At the DFT-HSE06 level, triclinic K$_{2}$PbH$_{2}$S$_{3}$ (space group No. 1) shows a theoretical least direct gap of 3.02 eV.

At the DFT-r2SCAN level, orthorhombic NaY(CO$_{3}$)$_{2}$ (space group No. 26) shows a theoretical least direct gap of 4.48 eV.